Calculated properties

| Crystal | Symmetry | Theory | Remark | Result |
|---|---|---|---|---|
| tetragonal Mo₄IrRhNi₂ | P4/mmm | DFT-LDA | - | volume of the conventional unit cell (8 atoms) 107.1 Å³; volume per atom 13.38 Å³ |
| rhombohedral Ba₂CuAl | R3m | DFT (PBEsol) | - | volume of the conventional unit cell (hexagonal axes, 12 atoms) 447.4 Å³ |
| Pd2InGa | P4/mmm | r2SCAN meta-GGA | - | volume of the conventional unit cell 64.00 Å³; number of formula units Z 1 |
| orthorhombic MgMn₂SSe₂ | Imm2 | HSE06 hybrid DFT | not the ground state | volume of the conventional unit cell 301.0 Å³; number of atoms in the cell 12 |
| triclinic Cd₂SnSiAsSb₃ | P1 | HISS | - | volume of the conventional unit cell 242.2 Å³; number of formula units Z 1 |
| dimorphite (As4S3) | Pnma | PBE0 | it relaxed far from the starting structure | volume of the conventional unit cell 944.4 Å³; number of atoms in the cell 28; volume per atom 33.73 Å³ |
| rhombohedral Sb₄Te₃ | R-3m | BEEF-vdW | - | volume of the conventional unit cell (hexagonal axes) 722.4 Å³; number of formula units Z 3 |
| hexagonal HgP₂ | P6₃/mmc | vdW-DF | - | volume of the conventional unit cell (6 atoms) 146.9 Å³ |